Computed values

Compound; Space group; System; Theory; Remark; Result
hafnium oxysulfide; P2_13, no. 198; Dy_{Hf}; r2SCAN with HSE06 band edges; further charges may be stable; "N_unpaired (excluding 4f, q = 0) 1; N_unpaired (excluding 4f, q = -1) 0.00"
Ba2TmNbO6; Fm-3m; Tm vacancy; r2SCAN with HSE06 band edges; -; "N_unpaired (excluding 4f, q = +3) 0.00; N_unpaired (excluding 4f, q = +2) 1; N_unpaired (excluding 4f, q = +1) 0.00; N_unpaired (excluding 4f, q = -3) 0.00"